Compound  Symmetry  Functional  Remark  Result
Hg2Zn3S4Se  I-4m2  DFT-HSE06  -  average electron effective mass 0.14 m_0
amorphous Ta60La24Al16 oxide  -  r2SCAN+rVV10  a learned potential made the glass  specific heat capacity in the harmonic approximation at 500 K 0.379 J/(g K); specific heat capacity in the harmonic approximation at 600 K 0.393 J/(g K)
CuIn2AsS2  I-4m2  DFT-r2SCAN  -  average partial charge on copper by Bader partitioning 0.52 e; average partial charge on indium by Bader partitioning 1.08 e; average partial charge on arsenic by Bader partitioning -0.85 e; average partial charge on sulfur by Bader partitioning -0.92 e
monoclinic TaSbS$_{4}$  P2/m, no. 10  r2SCAN+rVV10  -  N(E$_{F}$) 0.15 per eV per atom